At the the RPA on formation and cohesion (on r2SCAN's orbitals) level, silicon phosphide (P63/mmc, no. 194) shows a ΔEf^RPA of -0.17 eV/atom and an atomisation energy per atom within the random phase approximation (RPA) of 4.07 eV/atom. When SiP (Cmc21) is measured, the formation enthalpy is -62 kJ/mol (298 K, relative to white phosphorus).